DFT results

compound, symmetry, method, reflectance dip wavelength [nm], reflectance R(λ_dip) [%]
TiPt8, I4/mmm, r2SCAN, 600, 64